First-principles data

Within r²SCAN, F12ThZr2 (space group C2/m, No. 12) is found to have a ΔE_hull of 1 meV/atom, a cohesive energy of 6.04 eV/atom, a mass density of 5.18 g cm⁻³ and a DFT+SOC formation energy of -4.184 eV/atom. C2H7N9O3 (space group P-1, No. 2) was studied in r2SCAN+rVV10, where its ΔE_hull equals 389 meV/atom, its cohesive energy equals 4.12 eV/atom and its mass density equals 1.87 g cm⁻³. Within r2SCAN+U, CrVO4-type TiPO4 (space group Cmcm) is found to have a ΔE_hull of 0.0 meV/atom and a mass density of 3.50 g cm⁻³. Within r2SCAN+U, O12Sr4Ti3V (space group I4/mmm, No. 139) is found to have a ΔE_hull of 5 meV/atom and a mass density of 5.17 g cm⁻³.